Computed values

Ni13Au3 (Amm2) by TM → D(E) averaged from about 0.4 eV below to about 0.4 eV above E_F 1.299 states/eV per atom, highest spin magnetic moment among all atomic sites 0.702 Bohr magnetons